Computed values

Formula  Space group  Theory  Result
cubic As1 Pd1 S1  No. 198  MACE-MPA-0 (machine-learned potential)  volume of the unit cell (Z = 4) 215.9 Å³; volume per atom 17.99 Å³
KCrSSe  R3m  PET-OMat-S (machine-learned potential)  volume of the unit cell (hexagonal axes, 12 atoms) 267.1 Å³
TaW3  R-3m  EAM (force field)  volume of the unit cell (hexagonal axes) 195.3 Å³; number of formula units Z 3
orthorhombic Al1 Ba1 Li2 S4  No. 23  PET-OMAD-S (machine-learned potential)  volume of the unit cell (Z = 2) 347.2 Å³
hexagonal In1 Mn1 O3  No. 194  PW91  volume of the unit cell (10 atoms) 121.4 Å³; volume per atom 12.14 Å³
monoclinic Ge1 I4 Mn1  No. 12  r2SCAN+U+rVV10  volume of the unit cell (Z = 2) 417.5 Å³
Mn4N3  C2/m  r²SCAN  volume of the unit cell 571.8 Å³; number of atoms in the cell 56; volume per atom 10.21 Å³
tetragonal Mo1 Rh8  No. 139  PBEsol  volume of the unit cell (Z = 2) 247.8 Å³; volume per atom 13.77 Å³
trigonal Ca1 Cl6 Sb1 Tl1  No. 149  SevenNet-l3i5 (machine-learned potential)  volume of the unit cell (Z = 1) 307.5 Å³
orthorhombic Pd1 Pt1 Si2  No. 31  r²SCAN  volume of the unit cell (Z = 2) 119.6 Å³
tetragonal Ba1 La2 S4 Te1 Zn1  No. 140  r²SCAN  volume of the unit cell 950.4 Å³; number of atoms in the cell 36; volume per atom 26.40 Å³
orthorhombic titanium(IV) oxysulfate  No. 62  HSEsol  volume of the unit cell (28 atoms) 375.5 Å³
monoclinic ordered W$_{0.5}$Mo$_{0.5}$S$_{2}$  No. 6  PBE+D3(BJ)  volume of the unit cell 103.6 Å³; number of atoms in the cell 6
tetragonal Ag1 Al1 La6  No. 139  r²SCAN  volume of the unit cell 506.4 Å³; number of atoms in the cell 16
CsK3Se2S4  Cm  PET-OMAD-S+D3(BJ) (machine-learned potential)  volume of the unit cell 525.4 Å³; number of formula units Z 2
Sc4AlN5  Immm  PET-OMAD-S (machine-learned potential)  volume of the unit cell (20 atoms) 212.3 Å³
orthorhombic Cr1 Mg2 N4 Sr1  No. 31  SevenNet-0 (machine-learned potential)  volume of the unit cell 224.6 Å³; number of formula units Z 2
hexagonal Ac1 Rb1 Se2  No. 194  optB86b-vdW  volume of the unit cell (8 atoms) 286.4 Å³; volume per atom 35.79 Å³
V2GaAl20  Fd-3m  r²SCAN  volume of the unit cell (184 atoms) 2964 Å³
trigonal Al6 F2 H2 Li5  No. 164  r2SCAN+rVV10  volume of the unit cell 176.2 Å³; number of formula units Z 1
Zr2W3N5  R-3m  PBE  volume of the unit cell (hexagonal axes, 30 atoms) 330.7 Å³
monoclinic Al1 Mn1 O5 Pa1  No. 15  r2SCAN+U  volume of the unit cell (32 atoms) 359.0 Å³
tetragonal ordered WGe$_{0.25}$Si$_{1.75}$  No. 99  HSE12s+SOC  volume of the unit cell 161.7 Å³; number of atoms in the cell 12
TaNb3C4  Pm-3m  PET-OMAD-S (machine-learned potential)  volume of the unit cell 88.04 Å³; number of formula units Z 1
Ge8Si7C  R3m  PET-OMAD-S (machine-learned potential)  volume of the unit cell (hexagonal axes, Z = 3) 963.4 Å³
orthorhombic Cu1 Y1 Zn1  No. 63  r²SCAN  volume of the unit cell 221.1 Å³; number of formula units Z 4; volume per atom 18.43 Å³
tetragonal Co1 Ta2  No. 140  r²SCAN  volume of the unit cell (12 atoms) 183.6 Å³
monoclinic Ag1 Co4 Ni3  No. 12  SevenNet-l3i5 (machine-learned potential)  volume of the unit cell (16 atoms) 188.7 Å³; volume per atom 11.79 Å³
tetragonal Au3 Nb1 Pd4  No. 139  r²SCAN  volume of the unit cell 258.2 Å³; number of formula units Z 2; volume per atom 16.14 Å³
orthorhombic Li1 O1 Rb1  No. 62  PBE  volume of the unit cell 213.7 Å³; number of formula units Z 4
rock salt lanthanum phosphide  -  LAK  volume of the unit cell 230.8 Å³; number of atoms in the cell 8
tetragonal Al5 Pd2 Pt1  No. 139  EAM (force field)  volume of the unit cell (Z = 2) 246.3 Å³